compound  symmetry  theory  result
Y7Ga3N2  No. 65  r2SCAN meta-GGA  DOS at the Fermi level 0.35 per eV per atom
Hf2SnS6  No. 164  r2SCAN+D3(BJ)+SOC  calculated direct gap E_g,dir 2.082 eV